{"compound": "CaBiRh2O6", "space_group": "R3", "method": "DFT (r2SCAN)", "ratio of bulk modulus to shear modulus": 2.43, "longitudinal wave speed c_L [km/s]": 5.57, "transverse wave speed c_T [km/s]": 2.87, "v_m [km/s]": 3.21, "Debye temperature [K]": 419, "κ_L,min [W m-1 K-1]": 1.2}
{"compound": "HfCoSn", "space_group": "P-62m", "method": "DFT (r2SCAN)", "remark": "metallic, and in good metals electrons carry most of the heat", "ratio of bulk modulus to shear modulus": 1.88, "longitudinal wave speed c_L [km/s]": 4.72, "transverse wave speed c_T [km/s]": 2.63, "v_m [km/s]": 2.93, "Debye temperature [K]": 338, "κ_L,min [W m-1 K-1]": 0.83}